DFT results

Hf2Nb2C3 [C2/m], (31-1) surface / RPBE / RPBE ΔE_ads(*O) -2.112 eV